zinc-blende InP | DFT (LDA) | volume of the conventional unit cell: 199.2 Å³ | number of atoms in the cell: 8 | volume per atom: 24.90 Å³
rhombohedral Fe3PtNi4 in R-3m | DFT-PBEsol | conventional cell volume (hexagonal axes, 24 atoms): 273.8 Å³
tetragonal WO3 in P4/nmm | PET-OMAD-S (machine-learned potential) | volume of the unit cell: 111.3 Å³ | number of formula units Z: 2
orthorhombic TeO2 in Pmc21 | rVV10 | unit-cell volume (24 atoms): 380.7 Å³
tetragonal ZnGaAlO4 in P4122 | DFT-r2SCAN | conventional cell volume (28 atoms): 276.1 Å³
In3AlP3N in Pmm2 | r2SCAN+SOC | unit cell volume (Z = 1): 168.4 Å³
tetragonal Zr2HF in P-4m2 | SevenNet-0 (machine-learned potential) | cell volume V: 62.91 Å³ | number of formula units Z: 1 | volume per atom: 15.73 Å³
Ir2AsPO8 in Imm2 | MACE-MPA-0 (machine-learned potential) | cell volume: 248.2 Å³ | number of atoms in the cell: 24